First-principles data

DFT-r2SCAN gives ZnSn₃Te₄ (R-3m, No. 166) a volume of the conventional unit cell (hexagonal axes, Z = 3) of 718.4 Å³. DFT-r2SCAN gives Ir₂LaCa (Fm-3m, No. 225) a volume of the conventional unit cell of 340.2 Å³, a number of formula units Z of 4 and a volume per atom of 21.26 Å³. TPSS gives CsCl-type magnesium oxide a volume of the conventional unit cell of 18.48 Å³ and a number of formula units Z of 1. r²SCAN+rVV10 predicts that ThSr₄O₄N (I4/mmm, No. 139) has a volume of the conventional unit cell of 338.6 Å³, a number of atoms in the cell of 20 and a volume per atom of 16.93 Å³. revTPSS predicts that Co₃Fe₂Mn (P4/mmm, No. 123) has a volume of the conventional unit cell (Z = 1) of 67.14 Å³ and a volume per atom of 11.19 Å³. DFT-PBEsol gives SnSc₆Te₄S (C2/m, No. 12) a volume of the conventional unit cell (24 atoms) of 555.6 Å³. DFT-PBE gives tantalum carbide (F-43m, No. 216) a volume of the conventional unit cell of 112.9 Å³ and a number of atoms in the cell of 8. DFT-PBE predicts that wurtzite cadmium selenide has a volume of the conventional unit cell (Z = 2) of 118.8 Å³ and a volume per atom of 29.69 Å³.